First-principles data

MoPt3NiSi7 in Pmm2, orthorhombic | r2SCAN | crystal density 8.338 g/cm^3 | avg. NN distance r_NN 2.407 angstrom | lattice parameter a 3.926 angstrom | unit cell dimension b 8.266 angstrom | unit-cell parameter c 5.747 angstrom | average Pt-site bond length (8 nearest neighbors) 2.511 angstrom
CaGeF6 in P312, trigonal | r2SCAN | m_n* parallel to the (001) plane 0.71 mₑ | effective mass of electrons along the crystallographic c axis 0.65 mₑ
ZrRu4Zn2Ge in P4/mmm, tetragonal | r2SCAN | plasma frequency ω_p 4.60 eV | v_F,rms 4.08 ×10⁵ m/s | ρ_0 × λ 10.2 ×10⁻¹⁶ Ω m² | ħω_p,min 4.22 eV | highest plasma frequency ω_p in any direction 4.78 eV | resistivity–mean free path product along the best axis 9.59 ×10⁻¹⁶ Ω m²
Y2SSe2 in R3m, rhombohedral | r2SCAN+D3(BJ) | volume 27.3 Å³/atom
TmTa3B8 in P6/mmm, hexagonal | r2SCAN | ΔH_f -0.77 eV per atom
MgZn2(AsO4)2 in P21/c, monoclinic, point defect N_O, 4e site, x = 0.21, y = 0.57, z = 0.14, in the growth limit that most favours the defect | r2SCAN with HSE06 band edges (remark: further charges may be stable) | E_form at the VBM (q = 0) 3.71 eV | E_form at the VBM (q = -1) 6.51 eV
MgCdSi2As4 in I-4, holes | r2SCAN with spin–orbit coupling | peak relaxation-time-normalized power factor at 300 K 20 ×10¹⁰ W/(m K² s) | peak relaxation-time-normalized power factor at 600 K 47 ×10¹⁰ W/(m K² s) | peak relaxation-time-normalized power factor at 900 K 64 ×10¹⁰ W/(m K² s)
Y4MgSe7 in Cm, monoclinic | HSE06 with spin–orbit coupling | Seebeck coefficient at zero doping and T = 600 K -35 μV/K | Seebeck coefficient at zero doping and T = 900 K -55 μV/K